{"compound": "Zr2Mn3Sn", "space_group": "P63/mmc", "method": "r2SCAN meta-GGA", "energy above hull (E_hull) [meV/atom]": 18, "cohesion energy [eV/atom]": 4.35, "density of states at the Fermi level [per eV per atom]": 0.52, "Sommerfeld constant without mass enhancement [mJ/(mol K²)]": 7.38, "D_calc [g cm⁻³]": 7.01, "E_form (SOC) [eV/atom]": -0.292}
{"compound": "D024 TiNi3", "experiment": "heat capacity 93.5 J/(mol K) (298 K)", "method": "r2SCAN meta-GGA", "isochoric molar heat capacity at 50 K [J/(mol K)]": 12.4, "isochoric molar heat capacity at 100 K [J/(mol K)]": 48.8, "isochoric molar heat capacity at 200 K [J/(mol K)]": 81.6, "isochoric molar heat capacity at 298 K [J/(mol K)]": 90.8, "isochoric molar heat capacity at 600 K [J/(mol K)]": 97.6, "isochoric molar heat capacity at 1000 K [J/(mol K)]": 98.8}
{"compound": "Ir2PtCo3", "space_group": "P4/mmm", "method": "PBEsol+DMFT", "electronic heat capacity coefficient [mJ/(mol K²)]": 46.632}
{"compound": "Ni5Al3", "space_group": "Cmmm", "method": "PBEsol+DMFT", "electronic heat capacity coefficient [mJ/(mol K²)]": 12.744}
{"compound": "Ru2Co11NiZn2", "space_group": "I4/mmm", "system": "-2% biaxial strain in the (001) plane", "method": "PBEsol+DMFT", "electronic heat capacity coefficient [mJ/(mol K²)]": 119.73}
{"compound": "Ta3Mo5", "space_group": "Im-3m", "method": "DFT (PBEsol)", "lowest optical phonon frequency at Γ (imaginary shown as negative) [cm-1]": 141.2, "average linear thermal expansion coefficient at room temperature [ppm/°C]": 5.055, "Gruneisen gamma at room temperature": 1.590, "isobaric heat capacity at room temperature [J/(mol K)]": 191.04, "S at 298.15 K [J/(mol K)]": 245.36}
{"compound": "TiTaC", "space_group": "P3m1", "method": "r2SCAN meta-GGA", "energy above hull (E_hull) [meV/atom]": 51, "cohesion energy [eV/atom]": 7.44, "density of states at the Fermi level [per eV per atom]": 0.65, "Sommerfeld constant without mass enhancement [mJ/(mol K²)]": 4.62, "D_calc [g cm⁻³]": 9.93, "E_form (SOC) [eV/atom]": -0.689}
{"compound": "CsRhIrSb2", "space_group": "I-4m2", "method": "r2SCAN+rVV10", "energy above hull (E_hull) [meV/atom]": 0.0, "cohesion energy [eV/atom]": 4.43, "density of states at the Fermi level [per eV per atom]": 0.28, "Sommerfeld constant without mass enhancement [mJ/(mol K²)]": 3.25, "D_calc [g cm⁻³]": 8.17, "E_form (SOC) [eV/atom]": -0.464}
{"compound": "AgAl7", "space_group": "R-3m", "method": "r2SCAN meta-GGA", "energy above hull (E_hull) [meV/atom]": 8, "cohesion energy [eV/atom]": 3.50, "density of states at the Fermi level [per eV per atom]": 0.33, "Sommerfeld constant without mass enhancement [mJ/(mol K²)]": 6.16, "D_calc [g cm⁻³]": 3.83}
{"compound": "RuCo6(10-11) surface", "space_group": "R-3", "system": "slab thickness = 8.3 Å", "method": "PBEsol+DMFT", "electronic heat capacity coefficient [mJ/(mol K²)]": 128.94}
{"compound": "La4P2Br3", "space_group": "P-3m1", "method": "r2SCAN+rVV10", "energy above hull (E_hull) [meV/atom]": 10, "cohesion energy [eV/atom]": 5.13, "density of states at the Fermi level [per eV per atom]": 0.41, "Sommerfeld constant without mass enhancement [mJ/(mol K²)]": 8.64, "D_calc [g cm⁻³]": 5.27}
{"compound": "Al3O3(PO4)", "space_group": "R3m", "method": "r2SCAN, harmonic", "r2SCAN ratio of the top to the bottom of the first phonon gap (1 if gapless)": 1.14, "zero-point energy (r2SCAN) [meV/atom]": 97.9, "DFT (r2SCAN) vibrational entropy at T = 298 K [J/(mol K)]": 136}
{"compound": "LaAu6In", "space_group": "Pmm2", "method": "r2SCAN meta-GGA", "energy above hull (E_hull) [meV/atom]": 97, "cohesion energy [eV/atom]": 3.76, "density of states at the Fermi level [per eV per atom]": 0.36, "Sommerfeld constant without mass enhancement [mJ/(mol K²)]": 6.80, "D_calc [g cm⁻³]": 14.2, "E_form (SOC) [eV/atom]": -0.405}
{"compound": "FeIr5", "space_group": "P-62m", "method": "r2SCAN meta-GGA", "energy above hull (E_hull) [meV/atom]": 69, "cohesion energy [eV/atom]": 6.73, "density of states at the Fermi level [per eV per atom]": 1.03, "Sommerfeld constant without mass enhancement [mJ/(mol K²)]": 14.52, "D_calc [g cm⁻³]": 20.17, "E_form (SOC) [eV/atom]": -0.020}
{"compound": "CePdAs", "space_group": "P63/mmc", "method": "r2SCAN meta-GGA", "energy above hull (E_hull) [meV/atom]": 0.0, "cohesion energy [eV/atom]": 4.97, "density of states at the Fermi level [per eV per atom]": 0.14, "Sommerfeld constant without mass enhancement [mJ/(mol K²)]": 0.96, "D_calc [g cm⁻³]": 8.17}
{"compound": "Y2Pd2Pt4Si", "space_group": "I4/mmm", "method": "r2SCAN meta-GGA", "energy above hull (E_hull) [meV/atom]": 72, "cohesion energy [eV/atom]": 5.90, "density of states at the Fermi level [per eV per atom]": 0.41, "Sommerfeld constant without mass enhancement [mJ/(mol K²)]": 8.64, "D_calc [g cm⁻³]": 12.49, "E_form (SOC) [eV/atom]": -0.995}